First-principles data

* La3VO6 (Cmc2_1, orthorhombic): r²SCAN+U site moments (V) 1.44 μB
* barium borophosphate (P3_221, trigonal): HSE06 electronic permittivity 2.69, refractive index 1.64, birefringence 0.031, reflectance below the gap 0.059, electronic polarisability 8.86 Å³ per formula unit
* Sn5C2Ge3 (Cm, monoclinic): PBEsol volume 23 Å³ per atom
* SrPS4 (P-1): r²SCAN + spin-orbit coupling valence spin splitting 0.00 meV, valence spin splitting coefficient α 0.00 eV Å, conduction spin splitting 0.00 meV, conduction spin splitting coefficient α 0.00 eV Å